DFT results

PbSe2 [C2/m], (10-1) surface, terminated by Se over Se and Pb, from the bulk band edges by hybrid DFT (HSE06) -> surface ionization energy 5.58 eV
ThNAt [P4/nmm], sheet, 2 layers by r²SCAN+rVV10 -> surface ionization energy 5.83 eV
SrCaSn [Pnma], (101) surface, terminated by SrSn over Sr, from the bulk band edges by DFT (r2SCAN) -> surface ionization energy 3.07 eV
MgGa4O7 [C2/c], (40-1) surface, terminated by MgGa4O7 over MgGa4O7, from the bulk band edges by DFT (r2SCAN) -> surface ionization energy 7.81 eV
In2SnO5 [Cmcm], (001) surface, 10.5-Å-thick slab by r²SCAN+rVV10 -> surface ionization energy 7.35 eV
BaMg2As2 [I4/mmm], (100) surface, 12.9-Å-thick slab by DFT (r2SCAN) -> surface ionization energy 3.96 eV
Ag4SiO4 [P42/n], (110) surface, terminated by Ag over O, from the bulk band edges by hybrid DFT (HSE06) -> surface ionization energy 5.26 eV
Gd2IrO6 [P212121], (010) surface, terminated by Gd over O, from the bulk band edges by hybrid DFT (HSE06) -> surface ionization energy 5.23 eV
Ba2Ca2BiSbS [I4mm], (110) surface, terminated by a half-occupied layer of Ca over Ba2BiSbS, from the bulk band edges by hybrid DFT (HSE06) -> surface ionization energy 2.77 eV
Rb2Li2GeO4 [P-1], (010) surface, ending in Li over Rb, O and O, from the bulk band edges by DFT (r2SCAN) -> surface ionization energy 3.01 eV
ordered AgInTe1.5S0.5 [C2], (110) surface, terminated by Ag over Te, from the bulk band edges by hybrid DFT (HSE06) -> surface ionization energy 5.41 eV
Y2CN2O2 [P-3m1], (11-20) surface, 3.7-Å-thick slab by optB86b-vdW -> surface ionization energy 5.34 eV
Rb2PtS2 [Immm], (001) surface, terminated by Rb over PtS2, from the bulk band edges by r²SCAN+rVV10 (remark: The ionisation energy lies outside the usual range, so it may be wrong) -> surface ionization energy 1.79 eV
BaCo2V2O8 [I41/acd], (110) surface, terminated by a half-occupied layer of Ba2Co2 over 2 O, from the bulk band edges by hybrid DFT (HSE06) -> surface ionization energy 5.95 eV
Cs2MgCl4 [Pnma], (101) surface, terminated by 2 Cl over Cs and Cl, from the bulk band edges by hybrid DFT (HSE06) -> surface ionization energy 7.70 eV
Cs2B12H12 [Fm-3], (110) surface, terminated by H over 2 H, B and B2H2, from the bulk band edges by DFT (r2SCAN) -> surface ionization energy 7.41 eV
ordered Hg0.25Zn0.75S [Pmn21], (100) surface, terminated by S over 2 Zn, from the bulk band edges by hybrid DFT (HSE06) -> surface ionization energy 6.59 eV
MgI2 [Ibam], (010) surface by r²SCAN+rVV10 -> surface ionization energy 6.83 eV
kukharenkoite-(La) (Ba2La(CO3)3F), (001) surface, terminated by O over C, from the bulk band edges by DFT (r2SCAN) -> surface ionization energy 5.97 eV
BaMg2Se3 [Immm], (001) surface, terminated by Mg over Se, from the bulk band edges by hybrid DFT (HSE06) -> surface ionization energy 5.33 eV
Ba2SiSe4 [P21/m], (10-1) surface, terminated by Ba over Se, from the bulk band edges by hybrid DFT (HSE06) -> surface ionization energy 4.63 eV
Ba2(NO3)(OH)3 [P-62m], (10-11) surface, ending in half a plane of OH over Ba, from the bulk band edges by hybrid DFT (HSE06) -> surface ionization energy 5.97 eV
defect chalcopyrite ZnGa2Se4 [I-4], (102) surface, terminated by ZnGa2Se3 over Se, from the bulk band edges by DFT (r2SCAN) -> surface ionization energy 6.27 eV
ZrTaSiBO8 [I-4m2], (100) surface by DFT (r2SCAN) -> surface ionization energy 7.36 eV
cinnabar-type HgSe, (10-10) surface by r²SCAN+rVV10 -> surface ionization energy 5.68 eV [experiment: HgSe (F-43m): surface ionisation energy = 5.8 eV (photoelectric threshold)]
Si2CGe [Fmm2], (110) surface, 8.1 Å film by DFT (PBEsol) -> surface ionization energy 4.63 eV
AgNiF5 [C2/c], (100) surface, terminated by F over F and AgNiF, from the bulk band edges by hybrid DFT (HSE06) -> surface ionization energy 9.01 eV
Ba4P2O [Cmce], (110) surface, ending in half a plane of O over P, from the bulk band edges by r²SCAN+rVV10 -> surface ionization energy 3.07 eV
bowieite (Rh2S3), (010) surface, terminated by S over 2 S, from the bulk band edges by DFT (r2SCAN) -> surface ionization energy 5.84 eV
Ba2HgS3 [Pnma], (100) surface, ending in Ba over S, from the bulk band edges by hybrid DFT (HSE06) -> surface ionization energy 5.10 eV
beta-MoSi2, (10-11) surface, terminated by Si over MoSi, from the bulk band edges by hybrid DFT (HSE06) -> surface ionization energy 4.50 eV
At2Br [C2], sheet, 2 layers by rVV10 -> surface ionization energy 5.93 eV